DFT results

crystal  symmetry  theory  conventional cell volume [Å³]  number of formula units Z  volume per atom [Å³]
Al3 Ga1 Sb4  Cm  DFT (PBEsol)  466.3  2  29.15